DFT results

Within HSE06 + SOC, electrons in As2O5 (P41212) is found to have a Seebeck coefficient at 600 K and a carrier concentration of 1e+18 cm⁻³ of -461 uV/K, a Seebeck coefficient at 600 K and a carrier concentration of 1e+19 cm⁻³ of -267 uV/K and a Seebeck coefficient at 600 K and a carrier concentration of 1e+20 cm⁻³ of -102 uV/K.